monoclinic TlFe2PdCl8 (space group C2/m, no. 12) was studied in r2SCAN+U+rVV10, where its E_above_hull equals 104 meV atom⁻¹, its ρ_calc equals 3.72 g/cm³ and its formation enthalpy with spin-orbit coupling equals -0.907 eV/atom. trigonal HfP2O6Cl2 (space group P-3m1, no. 164) was studied in r2SCAN+rVV10, where its E_above_hull equals 19 meV atom⁻¹, its E_coh equals 5.59 eV/atom, its ρ_calc equals 3.93 g/cm³ and its formation enthalpy with spin-orbit coupling equals -2.539 eV/atom. Within r2SCAN, hexagonal Ba2Mg12Si7 (space group P-6, no. 174) is found to have an E_above_hull of 4 meV atom⁻¹, an E_coh of 3.01 eV/atom and a ρ_calc of 2.76 g/cm³. trigonal NaCrVF6 (space group P-31c, no. 163) was studied in r2SCAN+U, where its E_above_hull equals 14 meV atom⁻¹ and its ρ_calc equals 3.45 g/cm³. Within r2SCAN, monoclinic K2GeSi6O15 (space group Cc, no. 9) is found to have an E_above_hull of 0.0 meV atom⁻¹, an E_coh of 5.97 eV/atom and a ρ_calc of 2.91 g/cm³. monoclinic Na4CdZnSi4O12 (space group C2, no. 5) was studied in r2SCAN, where its E_above_hull equals 15 meV atom⁻¹, its E_coh equals 5.21 eV/atom and its ρ_calc equals 3.28 g/cm³. Within r2SCAN, monoclinic CsAlF4·2H2O (space group C2/c, no. 15) is found to have an E_above_hull of 0.0 meV atom⁻¹, an E_coh of 4.26 eV/atom and a ρ_calc of 3.20 g/cm³. Within r2SCAN+U, orthorhombic Tl2Ra2Ca2Cu3O10 (space group Imm2, no. 44) (remark: Two compounds that might be among its lowest competing phases, Tl7Ra8Ca8Cu12O39 (structure by analogy, space group I4/mmm, with 74 atoms in its primitive cell) and Tl5Ra6Ca6Cu9O29 (structure by analogy, space group P4/mmm, with 55 atoms in its primitive cell), went uncalculated, so the energy above the hull may be too low) is found to have an E_above_hull of 16 meV atom⁻¹. monoclinic CuPd2F6 (space group C2/c, no. 15) was studied in r2SCAN+U+rVV10, where its E_above_hull equals 173 meV atom⁻¹ and its ρ_calc equals 5.40 g/cm³. monoclinic K5AtO6 (space group C2/m, no. 12) was studied in r2SCAN, where its E_above_hull equals 0.0 meV atom⁻¹, its ρ_calc equals 3.87 g/cm³ and its formation enthalpy with spin-orbit coupling equals -1.222 eV/atom. rhombohedral Ba3Mn2RuO9 (space group R3m, no. 160) was studied in r2SCAN+U, where its E_above_hull equals 12 meV atom⁻¹ and its ρ_calc equals 6.34 g/cm³. Within r2SCAN+U+rVV10, orthorhombic Ti2I3Cl (space group Pmn21, no. 31) is found to have an E_above_hull of 27 meV atom⁻¹, a ρ_calc of 4.36 g/cm³ and a formation enthalpy with spin-orbit coupling of -1.194 eV/atom. Within r2SCAN+rVV10, orthorhombic C2H2AgClN2S2 (space group P212121, no. 19) is found to have an E_above_hull of 237 meV atom⁻¹, an E_coh of 4.09 eV/atom and a ρ_calc of 2.90 g/cm³. Within r2SCAN, trigonal SrOsTeO6 (space group P312, no. 149) is found to have an E_above_hull of 24 meV atom⁻¹, an E_coh of 4.91 eV/atom, a ρ_calc of 6.42 g/cm³ and a formation enthalpy with spin-orbit coupling of -1.653 eV/atom. RbRh(SO4)2 (space group C2/m) was studied in r2SCAN, where its E_above_hull equals 0.0 meV atom⁻¹, its E_coh equals 4.39 eV/atom and its ρ_calc equals 3.73 g/cm³. Within r2SCAN+rVV10, hexagonal SbPoCl (space group P63mc, no. 186) is found to have an E_above_hull of 0.0 meV atom⁻¹, an E_coh of 2.70 eV/atom, a ρ_calc of 6.38 g/cm³ and a formation enthalpy with spin-orbit coupling of -0.473 eV/atom. monoclinic Rb2InHCl6 (space group Cm, no. 8) was studied in r2SCAN+rVV10, where its E_above_hull equals 25 meV atom⁻¹, its E_coh equals 3.11 eV/atom and its ρ_calc equals 3.10 g/cm³. Within r2SCAN, trigonal BaPbOsO6 (space group P312, no. 149) is found to have an E_above_hull of 38 meV atom⁻¹, an E_coh of 4.93 eV/atom, a ρ_calc of 6.86 g/cm³ and a formation enthalpy with spin-orbit coupling of -1.559 eV/atom. Within r2SCAN+rVV10, Cs2NaLi3Sb2 (space group Pm) is found to have an E_above_hull of 22 meV atom⁻¹, an E_coh of 2.29 eV/atom, a ρ_calc of 3.49 g/cm³ and a formation enthalpy with spin-orbit coupling of -0.648 eV/atom. Within r2SCAN+U, monoclinic Bi2NiZrO6 (space group P21/c, no. 14) is found to have an E_above_hull of 75 meV atom⁻¹, a ρ_calc of 8.54 g/cm³ and a formation enthalpy with spin-orbit coupling of -1.913 eV/atom. orthorhombic TlIn3Br4 (space group Cmmm, no. 65) was studied in r2SCAN+rVV10, where its E_above_hull equals 66 meV atom⁻¹, its E_coh equals 2.76 eV/atom, its ρ_calc equals 5.10 g/cm³ and its formation enthalpy with spin-orbit coupling equals -0.701 eV/atom. BaCu(PO4)Cl (space group P212121) was studied in r2SCAN+U, where its E_above_hull equals 0.0 meV atom⁻¹ and its ρ_calc equals 4.40 g/cm³. Within r2SCAN+U, monoclinic MgVSi2O6 (space group C2/c, no. 15) is found to have an E_above_hull of 29 meV atom⁻¹ and a ρ_calc of 3.46 g/cm³. Within r2SCAN+rVV10, monoclinic Rb2PbS2 (space group P21/c, no. 14) is found to have an E_above_hull of 10 meV atom⁻¹, an E_coh of 3.23 eV/atom, a ρ_calc of 4.25 g/cm³ and a formation enthalpy with spin-orbit coupling of -1.023 eV/atom.